Calculated properties

Rb2ZnPd3F12 in C2/m, No. 12 | r2SCAN | quadrupole coupling size (Zn) 9.91 MHz | highest NQR line (Zn) 2.95 MHz
HfTiIr2 in Cmcm, No. 63 | r2SCAN | quadrupole coupling size (Ti) 7.07 MHz | highest NQR line (Ti) 1.35 MHz
Ni2PdGa in P4/mmm, No. 123 | r2SCAN | quadrupole coupling size (Pd) 112 MHz | highest NQR line (Pd) 33.6 MHz | field gradient Vzz (Ga) 0.63 ×10²¹ V/m² | field gradient's asymmetry (Ga) 0.00 | quadrupole coupling size (Ga) 2.61 MHz | highest NQR line (Ga) 1.31 MHz
Ba3SrCa5 in P63/mcm, No. 193 | r2SCAN | quadrupole coupling size (Sr) 20.4 MHz | highest NQR line (Sr) 3.39 MHz
La12Ni6Ge in Im-3, No. 204 | r2SCAN | quadrupole coupling size (Ni) 27.2 MHz | highest NQR line (Ni) 14.0 MHz | field gradient Vzz (Ge) 0.00 ×10²¹ V/m²
Ba2Pd6BAs in R-3m, No. 166 | r2SCAN | quadrupole coupling size (B) 0.351 MHz | highest NQR line (B) 0.175 MHz | field gradient Vzz (As) 0.64 ×10²¹ V/m² | field gradient's asymmetry (As) 0.00 | quadrupole coupling size (As) 4.83 MHz | highest NQR line (As) 2.41 MHz
TlAgBaF6 in P312, No. 149 | r2SCAN | quadrupole coupling size (Ba) 7.11 MHz | highest NQR line (Ba) 3.56 MHz | field gradient Vzz (F) 8.38 ×10²¹ V/m² | field gradient's asymmetry (F) 0.52
MoMnCo2 in P4/mmm, No. 123 | r2SCAN | quadrupole coupling size (Mn) 3.22 MHz | highest NQR line (Mn) 0.966 MHz | field gradient Vzz (Co) 1.31 ×10²¹ V/m² | field gradient's asymmetry (Co) 0.32 | quadrupole coupling size (Co) 13.3 MHz | highest NQR line (Co) 2.83 MHz
AgSn2Se3S in R-3m, No. 166 | r2SCAN+rVV10 | quadrupole coupling size (S) 2.12 MHz | highest NQR line (S) 1.06 MHz
PrVGe3 in P63/mmc, No. 194 | r2SCAN | quadrupole coupling size (Ge) 13.0 MHz | highest NQR line (Ge) 2.12 MHz
RaSrGdBiO6 in C2/c | r2SCAN | quadrupole coupling size (Bi) 46.5 MHz | highest NQR line (Bi) 7.76 MHz
MnTaO4 in P-1, No. 2 | r2SCAN+U | quadrupole coupling size (Ta) 1434 MHz | highest NQR line (Ta) 300 MHz
La2MgHf in P4/mmm, No. 123 | r2SCAN | quadrupole coupling size (Mg) 0.920 MHz | highest NQR line (Mg) 0.276 MHz | field gradient Vzz (Hf) 13.0 ×10²¹ V/m² | field gradient's asymmetry (Hf) 0.00 | quadrupole coupling size (Hf) 1063 MHz | highest NQR line (Hf) 228 MHz
Rb2KWO3F3 in Fmm2, No. 42 | r2SCAN | quadrupole coupling size (K) 1.79 MHz | highest NQR line (K) 0.988 MHz | field gradient Vzz (W) -77.9 ×10²¹ V/m² | field gradient's asymmetry (W) 0.53
LiAuS in Fddd, No. 70 | r2SCAN | quadrupole coupling size (S) 15.0 MHz | highest NQR line (S) 8.09 MHz
SrLaPt8B2 in P6/mmm, No. 191 | r2SCAN | quadrupole coupling size (La) 85.7 MHz | highest NQR line (La) 18.4 MHz | field gradient's asymmetry (B) 0.00